First-principles data

## K3Ta2AsS11 in Cc, No. 9
PBEsol results
calculated minimum direct band gap: 1.83 eV
experiment: optical gap = 2.21 eV (powder, electronic absorption spectroscopy)